DFT results

Compound	Symmetry	Case	Theory	Remark	max. power factor/τ (T = 300 K) [×10¹⁰ W/(m K² s)]	max. power factor/τ (T = 600 K) [×10¹⁰ W/(m K² s)]	max. power factor/τ (T = 900 K) [×10¹⁰ W/(m K² s)]
CaSn₄Te₅	I4/mmm	p-type transport	r²SCAN + spin-orbit coupling	The undoped crystal's own electrons and holes change the coefficient by 10 μV/K or more up to 10¹⁹ per cm³ at 600 K and up to 10¹⁹ at 900 K, and the second set's often at heavier doping and lower temperature too. Those values hang on the gap, and on giving electrons and holes the same relaxation time. r2SCAN usually makes a gap too narrow. HSE06 gives these bands a gap of 0.32 eV	16	43	72
Ba₂LaAg₅S₆	C2/m	electrons as charge carriers	HSE06 + spin-orbit coupling	-	4.7	10	16